GGA-PBEsol predicts that Bi₂Hf₃P₂Zr in P3m1, no. 156 has a cell volume V of 167.0 Å³, a number of formula units Z of 1 and a volume per atom of 20.88 Å³. r²SCAN predicts that Ge₂Na in C2/m, no. 12 has a cell volume of 567.8 Å³ and a number of atoms in the cell of 24.